First-principles data

monoclinic MnVBr4 [P2_1/c]
functional: r2SCAN+U
mass per unit volume: 4.47 g/cc
decomposition energy (negative if stable): 61 meV/atom

elpasolite Rb2KGaF6 [Fm-3m]
functional: r2SCAN+rVV10
mass per unit volume: 3.93 g/cc
decomposition energy (negative if stable): 5 meV/atom
cohesive energy per atom: 4.21 eV atom⁻¹

CaGdZn2Ge2 [P-3m1]
functional: r²SCAN
mass per unit volume: 6.17 g/cc
cohesive energy per atom: 3.46 eV atom⁻¹
N(EF): 0.289 per eV per atom

Rb6Po2S [P-3m1]
functional: r2SCAN+rVV10
mass per unit volume: 3.68 g/cc
decomposition energy (negative if stable): 28 meV/atom
cohesive energy per atom: 2.53 eV atom⁻¹

orthorhombic YRh2Zn3 [Cmmm]
functional: r²SCAN
mass per unit volume: 8.29 g/cc
cohesive energy per atom: 3.81 eV atom⁻¹
N(EF): 0.418 per eV per atom

CaIrH6 [R3m]
functional: r²SCAN
mass per unit volume: 4.42 g/cc
decomposition energy (negative if stable): 277 meV/atom
cohesive energy per atom: 3.09 eV atom⁻¹
N(EF): 0.32 per eV per atom

TiHg [P4/nmm]
functional: r2SCAN+rVV10
mass per unit volume: 11.04 g/cc
cohesive energy per atom: 2.90 eV atom⁻¹
N(EF): 0.69 per eV per atom

monoclinic LuTiTaO6 [P2_1]
functional: GGA-PBE
mass per unit volume: 7.77 g/cc
decomposition energy (negative if stable): 44 meV/atom
cohesive energy per atom: 7.15 eV atom⁻¹

hexagonal Ni3TlIn2 [P6/mmm]
functional: r2SCAN+rVV10
mass per unit volume: 9.86 g/cc
decomposition energy (negative if stable): 28 meV/atom
cohesive energy per atom: 3.85 eV atom⁻¹
N(EF): 0.43 per eV per atom

SrAl2Te4 [I422]
functional: r2SCAN+rVV10
mass per unit volume: 4.68 g/cc
decomposition energy (negative if stable): 14 meV/atom
cohesive energy per atom: 3.76 eV atom⁻¹

Co2ZrSe2I4 [P-3m1]
functional: r2SCAN+rVV10
mass per unit volume: 5.62 g/cc
decomposition energy (negative if stable): 53 meV/atom
cohesive energy per atom: 3.69 eV atom⁻¹

monoclinic NaGaTe2 [C2/c]
functional: r²SCAN
mass per unit volume: 4.72 g/cc
cohesive energy per atom: 2.83 eV atom⁻¹

orthorhombic LaRe4Si2 [Cmmm]
functional: GGA-PBE
mass per unit volume: 12.67 g/cc
decomposition energy (negative if stable): -35 meV/atom
cohesive energy per atom: 6.81 eV atom⁻¹
N(EF): 0.71 per eV per atom

rhombohedral silyl rubidium [R3m]
functional: r²SCAN
mass per unit volume: 1.87 g/cc
decomposition energy (negative if stable): 64 meV/atom
cohesive energy per atom: 2.65 eV atom⁻¹

NaZnSb [P63mc]
functional: r2SCAN+rVV10
mass per unit volume: 5.25 g/cc
decomposition energy (negative if stable): -62 meV/atom
cohesive energy per atom: 2.27 eV atom⁻¹

La4N3 [Pm-3m]
functional: r²SCAN
mass per unit volume: 6.77 g/cc
decomposition energy (negative if stable): 51 meV/atom
cohesive energy per atom: 5.58 eV atom⁻¹
N(EF): 0.31 per eV per atom